Simulation summary

BN (P6<sub>3</sub>/mmc) | MACE-MPA-0 (machine-learned potential) (remark: doubtful: it includes the strain energy of another functional's geometry) | energy relative to the R3m structure: 2.37 meV/atom
ordered Mg<sub>0.5</sub>Zn<sub>0.5</sub>O (R-3m) | PBE+D3(BJ) | energy relative to the R3m structure: -52.83 meV/atom